Calculated properties

Q: What does r²SCAN+rVV10 give for tetragonal ZrWO<sub>5</sub> (P4/nmm)?
A: The unit cell volume (Z = 2) is 196.4 Å³.